Q: What does r²SCAN give for Pd₉AuSn₂ [P4/mmm]?
A: The enthalpy of formation is -0.34 eV per atom.

Task: estimate the r²SCAN result for TiCu2Zn [P4/mmm].
Answer: enthalpy of formation -0.12 eV per atom